crystal, symmetry, method, result
monoclinic GdBi₂AuO₆, "P2/m, monoclinic", r2SCAN, "rms displacement of Gd along the a axis at 298 K 0.080 Å; root-mean-square displacement of gadolinium atoms along b at 298 K 0.073 Å; u_rms,∥c(Gd, 298 K) 0.080 Å; rms displacement of Bi along the a axis at 298 K 0.081 Å; root-mean-square displacement of bismuth atoms along b at 298 K 0.080 Å; u_rms,∥c(Bi, 298 K) 0.071 Å"
Ba2CoGe2O7, P-421m, r²SCAN+U, "u_rms,∥c(O, 298 K) 0.095 Å; O RMS displacement ⊥ c at 298 K 0.111 Å"
monoclinic CuCrP₂S₆, "P2₁/c, monoclinic", r²SCAN+rVV10, "rms displacement of P along the a axis at 298 K 0.080 Å; root-mean-square displacement of phosphorus atoms along b at 298 K 0.080 Å; u_rms,∥c(P, 298 K) 0.100 Å; rms displacement of S along the a axis at 298 K 0.092 Å; root-mean-square displacement of sulfur atoms along b at 298 K 0.093 Å; u_rms,∥c(S, 298 K) 0.116 Å"
tetragonal LaFeGe₃, "I4mm, tetragonal", r2SCAN, "u_rms,∥c(La, 298 K) 0.083 Å; La RMS displacement ⊥ c at 298 K 0.082 Å; u_rms,∥c(Fe, 298 K) 0.074 Å; Fe RMS displacement ⊥ c at 298 K 0.071 Å; u_rms,∥c(Ge, 298 K) 0.085 Å; Ge RMS displacement ⊥ c at 298 K 0.090 Å"
orthorhombic Bi₂TiO₅, "Cmc2₁, orthorhombic", r2SCAN, "rms displacement of O along the a axis at 298 K 0.121 Å; root-mean-square displacement of oxygen atoms along b at 298 K 0.114 Å; u_rms,∥c(O, 298 K) 0.116 Å"
hexagonal Ag₃F₄, "P6₃/m, hexagonal", r2SCAN, "u_rms,∥c(Ag, 298 K) 0.147 Å; Ag RMS displacement ⊥ c at 298 K 0.173 Å; u_rms,∥c(F, 298 K) 0.195 Å; F RMS displacement ⊥ c at 298 K 0.191 Å"
monoclinic SnGeO₃, "C2/c, monoclinic", r2SCAN, "rms displacement of O along the a axis at 298 K 0.117 Å; root-mean-square displacement of oxygen atoms along b at 298 K 0.120 Å; u_rms,∥c(O, 298 K) 0.103 Å"
tetragonal MnTaWO₆, "P4₂nm, tetragonal", r²SCAN+U, "u_rms,∥c(O, 298 K) 0.073 Å; O RMS displacement ⊥ c at 298 K 0.079 Å"